{"formula": "CrTeS", "sg": "P3m1", "xc": "r2SCAN+rVV10", "log moment slope with log volume": 0.24, "hydrostatic bulk modulus [GPa]": 33.6}
{"formula": "TaNbOs8", "sg": "Pm", "xc": "r2SCAN", "net magnetic moment [μB/atom]": 0.00}
{"formula": "MnPdPt2", "sg": "P4/mmm", "xc": "r2SCAN", "net magnetic moment [μB/atom]": 1.19}
{"formula": "Y2ZnIn", "sg": "Amm2", "xc": "r2SCAN", "volume [Å³/atom]": 25.7}
{"formula": "Y8MgS4", "sg": "I4/m", "xc": "r2SCAN+rVV10", "permittivity at 633 nm (ε1)": -0.13, "permittivity at 633 nm (ε2)": 12}
{"formula": "NbAgZn2", "sg": "P4/mmm", "xc": "r2SCAN", "mean Bader basin volume (Nb) [Å³]": 16.4, "mean Bader basin volume (Ag) [Å³]": 17.3, "mean Bader basin volume (Zn) [Å³]": 14.5}
{"formula": "magnesium hafnate", "sg": "R-3", "case": "temperature: 300, mass of: Hf, mass: 24.3", "xc": "Boltzmann equation in r2SCAN, with Hf's mass set to 24.3", "share of the lattice thermal conductivity that is tunnelling between modes at 300 K by the Boltzmann equation in r2SCAN, with one element's mass changed [%]": 3.85, "share of the heat-carrying phonons' scattering that is by four-phonon collisions at 300 K by the Boltzmann equation in r2SCAN, with one element's mass changed [%]": 5.3, "free path beyond which half of the heat is carried at 300 K by the Boltzmann equation in r2SCAN, with one element's mass changed [nm]": 41.6, "lattice thermal conductivity along a at 300 K by the Boltzmann equation in r2SCAN, with one element's mass changed [W/(m K)]": 13.45, "lattice thermal conductivity along b at 300 K by the Boltzmann equation in r2SCAN, with one element's mass changed [W/(m K)]": 13.45, "lattice thermal conductivity along c at 300 K by the Boltzmann equation in r2SCAN, with one element's mass changed [W/(m K)]": 12.49}
{"formula": "Ti5MoCo4", "sg": "P4/mmm", "case": "neutral Ti vacancy (site 1 of 3), 40-atom cell, from the pure elements", "xc": "PET-MAD-S 1.6 (machine-learned potential)", "formation energy [eV]": 2.30}
{"formula": "Fm-3m Be2C(111) on Fm-3m ScN(100)", "xc": "r2SCAN+rVV10 with HSE06 band edges", "valence offset (film less substrate) [eV]": 0.53, "conduction offset (film less substrate) [eV]": 1.52}
{"formula": "LaSiP3", "sg": "P21/c", "case": "point defect S_P, 4e site at (0.32, 0.71, 0.74), most favorable growth conditions for the defect", "xc": "r2SCAN with HSE06 band edges", "formation energy with Fermi level in mid gap [eV]": 0.50}
{"formula": "LiInUCl6", "sg": "P-31c", "xc": "r2SCAN+U", "quadrupole coupling size (In) [MHz]": 24.4, "highest NQR line (In) [MHz]": 4.06, "field gradient Vzz (Cl) [×10²¹ V/m²]": 3.61, "field gradient's asymmetry (Cl)": 0.97, "quadrupole coupling size (Cl) [MHz]": 7.12, "highest NQR line (Cl) [MHz]": 4.08}
{"formula": "CaMn3Cl8", "sg": "R-3m", "xc": "r2SCAN+U+rVV10", "layer net moment [μB per formula unit]": 15, "layer thickness between outermost nuclei [Å]": 2.83, "layer strain when freed [%]": -0.2, "layer spacing in the crystal [Å]": 5.80, "shortest contact between layers [Å]": 3.64}
{"formula": "ZrTa3C4", "sg": "Pm-3m", "xc": "r2SCAN", "highest phonon energy [meV]": 92}
{"formula": "YNiSn3", "sg": "Pbcm", "xc": "r2SCAN", "plasma frequency [eV]": 3.39, "rms Fermi velocity [×10⁵ m/s]": 4.56, "resistivity times mean free path [×10⁻¹⁶ Ω m²]": 21.5, "lowest plasma frequency [eV]": 2.39, "highest plasma frequency [eV]": 3.82, "resistivity times mean free path along best axis [×10⁻¹⁶ Ω m²]": 16.7}
{"formula": "Ni14CuGa", "sg": "Amm2", "xc": "r2SCAN", "plasma frequency [eV]": 4.88, "rms Fermi velocity [×10⁵ m/s]": 3.02, "resistivity times mean free path [×10⁻¹⁶ Ω m²]": 8.42, "lowest plasma frequency [eV]": 4.59, "highest plasma frequency [eV]": 5.08, "resistivity times mean free path along best axis [×10⁻¹⁶ Ω m²]": 7.00}
{"formula": "Ba2In2O5", "sg": "Pmm2", "case": "Cd substituting for In (6-fold site), 25% Cd", "xc": "WC", "remark": "doubtful", "net spin moment of the cell [μB]": 0.333, "largest spin moment on one atom [μB]": 0.064}
{"formula": "Pb2FeWO6", "sg": "Fm-3m", "xc": "r2SCAN", "net magnetic moment [μB/atom]": 0.40}
{"formula": "TiCo4Ge3", "sg": "I4/mmm", "xc": "PET-OMat-S (machine-learned potential)", "elastic constant C44 [GPa]": 49.16, "Poisson's ratio (Hill average)": 0.386, "longitudinal speed of sound in a polycrystal [km/s]": 5.007, "transverse speed of sound in a polycrystal [km/s]": 2.156, "elastic Debye temperature [K]": 313.0}
{"formula": "ordered Zr0.5Ti0.5F3", "sg": "Fm-3m", "xc": "vdW-DF-C09", "remark": "not the ground state; doubtful: it includes the strain energy of another functional's geometry", "formation energy [eV/atom]": -3.53}
{"formula": "AsOF", "sg": "Cc", "xc": "GW (G0W0 from r2SCAN)", "calculated band gap [eV]": 7.10}
{"formula": "PdCu2Zn4", "sg": "I4/mmm", "xc": "r2SCAN", "absorption of a small sphere in water (400 to 700 nm) [μm²/μm³]": 30, "absorption of a small sphere in water (700 to 1350 nm) [μm²/μm³]": 1.6}
{"formula": "BaPb2Se3", "sg": "Immm", "xc": "r2SCAN+rVV10", "formation energy [eV/atom]": -1.23}
{"formula": "infinite-layer SrCuO2", "xc": "r2SCAN+U", "density [g/cm³]": 5.76, "energy above competing phases [meV/atom]": 11, "observed": "SrCuO2 (Cmcm): density = 5.32 g/cm³ (single crystal, X-ray density)"}
{"formula": "Ba3MgSb2O9", "sg": "P63/mmc", "case": "Ni on Mg's site", "xc": "r2SCAN with HSE06 band edges", "transition level above valence band (+2/+1) [eV]": 0.58, "transition level below conduction band (+2/+1) [eV]": 4.24, "transition level above valence band (+1/0) [eV]": 0.84, "transition level below conduction band (+1/0) [eV]": 3.97}